Calculated properties

| Compound | Space group | System | Functional | ε⊥ (normal to the (110) plane) [%] |
|---|---|---|---|---|
| germanium(IV) sulfide (GeS2) | #122 | +1.2% (110) biaxial strain | HSE06 | -1.083 |